First-principles data

With Eliashberg theory (on r²SCAN's linear response, with PBEsol's spin-orbit correction), we obtain for PdBi2 (Fm-3m) (spin-orbit: if heavy) an electron-phonon coupling strength from r²SCAN with any correction for spin-orbit interaction of 0.43, a logarithmic moment ω_log of the Eliashberg spectral function at the r2SCAN level, after any spin-orbit correction of 8.0 meV, a linear specific heat coefficient γ_el (r2SCAN, incl. any SOC correction) of 3.98 mJ/(mol K²), a defect-free London length λ_L calculated with r2SCAN, including the spin-orbit correction if any of 53 nm and a r2SCAN λ⟨ω²⟩ with spin-orbit correction where applied of 39 meV². In the lab, PdBi2 (β, I4/mmm) shows a Sommerfeld coefficient of 7.56 mJ/(mol K²) (single crystal, specific heat).